Simulation summary

* murdochite-type Ni6MnO8 (space group Fm-3m), at 600 K: r2SCAN+U frequency at 50% cumulative lattice thermal conductivity for 100 nm grains 102 cm^-1, frequency at 90% cumulative lattice thermal conductivity for 100 nm grains 268 cm^-1
* cubic MoFeSi (space group F4̄3m, #216), at 600 K: r²SCAN frequency at 50% cumulative lattice thermal conductivity for 100 nm grains 148 cm^-1, frequency at 90% cumulative lattice thermal conductivity for 100 nm grains 282 cm^-1
* orthorhombic BaCaPb (space group Pnma, #62), at 300 K: r²SCAN frequency at 50% cumulative lattice thermal conductivity for 100 nm grains 40 cm^-1, frequency at 90% cumulative lattice thermal conductivity for 100 nm grains 60 cm^-1
* Cs2MnF4 (space group I4/mmm), at 300 K: r2SCAN+U frequency at 50% cumulative lattice thermal conductivity for 100 nm grains 45 cm^-1, frequency at 90% cumulative lattice thermal conductivity for 100 nm grains 226 cm^-1